HgAs2 [P-3m1, trigonal] by PBEsol -> unit-cell volume 67.10 Å³, number of formula units Z 1
Ge2Si5C5 [Cm, monoclinic] by PET-OMAD-S (machine-learned potential) -> unit-cell volume (24 atoms) 303.0 Å³
LaPt2ZnGa [I-4m2, tetragonal] by r2SCAN -> unit-cell volume (Z = 2) 196.6 Å³
FeIn [Pm-3m, cubic] by SCAN -> unit-cell volume (Z = 1) 31.95 Å³
Sc3PdAg2 [P4/mmm, tetragonal] by r2SCAN -> unit-cell volume 115.2 Å³, number of formula units Z 1, volume per atom 19.21 Å³
Sb4SSe3Te2 [Cm, monoclinic] by r2SCAN+rVV10 -> unit-cell volume 570.4 Å³, number of formula units Z 2, volume per atom 28.52 Å³
K2MgNiSi2O7 [P312, trigonal] by r2SCAN+U -> unit-cell volume 146.2 Å³, number of atoms in the cell 13
YVGe [P4/nmm, tetragonal] by r2SCAN -> unit-cell volume 116.7 Å³, number of formula units Z 2, volume per atom 19.45 Å³
BaPtSO6 [P312, trigonal] by PBEsol -> unit-cell volume 120.1 Å³, number of atoms in the cell 9
Pb3Bi2Po2S4 [R-3m, rhombohedral] by HSE06+D3 -> unit-cell volume (hexagonal axes, 33 atoms) 916.4 Å³
GaAlN2 [F-43m, cubic] by PBEsol -> unit-cell volume 699.0 Å³, number of formula units Z 16
Co3Fe [Pm-3m, cubic] by PBE -> unit-cell volume (Z = 1) 44.43 Å³
Bi2Sb2S2TeSe3 [Cm, monoclinic] by rVV10 -> unit-cell volume (20 atoms) 584.8 Å³
As2O2S [P1, triclinic] by r2SCAN+rVV10 -> unit-cell volume 571.2 Å³, number of formula units Z 6
Mg2FeTaO6 [R3, rhombohedral] by r2SCAN+U -> unit-cell volume (hexagonal axes, Z = 3) 317.4 Å³
In3Ga3AlP7 [R3m] by r2SCAN+D3(BJ)-ATM -> unit-cell volume (hexagonal axes, Z = 3) 939.2 Å³